Computed values

| compound | symmetry | theory | result |
|---|---|---|---|
| Zr₄N₄BrClI₂ | Fmm2 | HSE06+D3 | unit cell volume 1100 Å³; number of atoms in the cell 48; volume per atom 22.91 Å³ |
| Ra₂YMoO₆ | Fm3̄m | PBEsol | unit cell volume 595.8 Å³; number of atoms in the cell 40 |
| AlB₂N₂As | P3m1 | BLYP | unit cell volume (Z = 1) 63.53 Å³; volume per atom 10.59 Å³ |
| LaNiAs2 | P4/nmm | HSE06 | unit cell volume 163.2 Å³; number of formula units Z 2 |
| ScGeSbTe₄ | I4̄m2 | PBE | unit cell volume (14 atoms) 433.9 Å³ |
| ZnP2 | I4122 | LDA | unit cell volume 210.9 Å³; number of atoms in the cell 12; volume per atom 17.57 Å³ |
| IrPdGe | P4/nmm | PET-OMAD-S (machine-learned potential) | unit cell volume 92.25 Å³; number of atoms in the cell 6 |
| MgSc₂SiSe₆ | R3̄ | PBEsol | unit cell volume (hexagonal axes, Z = 3) 662.5 Å³ |
| D024 TiPd₃ | - | revPBE | unit cell volume 246.2 Å³; number of formula units Z 4; volume per atom 15.39 Å³ |
| BiSbI₆ | R3 | PBE+D3(BJ) | unit cell volume (hexagonal axes, Z = 3) 990.8 Å³ |
| Mn5Si3-type Nb₅Si₃ | - | PET-MAD-S 1.6 (machine-learned potential) | unit cell volume 259.0 Å³; number of atoms in the cell 16 |
| SnGe₃O₈ | C2 | MACE-MPA-0 (machine-learned potential) | unit cell volume 415.9 Å³; number of formula units Z 2; volume per atom 17.33 Å³ |
| Y₅In₄ | Pnma | r2SCAN | unit cell volume 1035 Å³; number of atoms in the cell 36 |
| HoAgSb2 | P4/nmm | PBEsol | unit cell volume (Z = 2) 185.3 Å³; volume per atom 23.16 Å³ |
| SrTeF₆ | P2₁/c | r2SCAN | unit cell volume 458.6 Å³; number of formula units Z 4 |
| Zr2Nb3 | I4/mmm | PBE | unit cell volume (Z = 2) 199.8 Å³ |
| Ba₂Y₂O₅ | Pbam | r2SCAN | unit cell volume (18 atoms) 323.1 Å³ |
| A15 Nb₃Au | - | PBE | unit cell volume 143.1 Å³; number of formula units Z 2 |
| LiInCl₄ | R3̄m | PBEsol | unit cell volume (hexagonal axes) 398.4 Å³; number of atoms in the cell 18 |
| YNi₄P₂ | P4₂/mnm | r2SCAN | unit cell volume (Z = 2) 178.2 Å³; volume per atom 12.73 Å³ |
| ScGa₄Al₃N₈ | Pm | PET-OMAD-S+D3(BJ) (machine-learned potential) | unit cell volume 178.7 Å³; number of atoms in the cell 16 |
| NiB₂O₄ | C2/c | r2SCAN | unit cell volume (Z = 4) 213.6 Å³; volume per atom 7.630 Å³ |
| TlAl₇Cr₇SnSb₈O₄₈ | C2 | r²SCAN+U | unit cell volume (Z = 2) 1480 Å³ |
| MgCd₃Te₄ | Amm2 | SCAN+rVV10 | unit cell volume 546.3 Å³; number of formula units Z 2; volume per atom 34.14 Å³ |